1. BaSrRhO$_{3}$ (C2/m, #12): PBEsol+DMFT Sommerfeld coefficient γ 8.238 mJ/(mol K²)
2. MnNi3Se2S2 (Cmm2): PBEsol+DMFT Sommerfeld coefficient γ 9.928 mJ/(mol K²)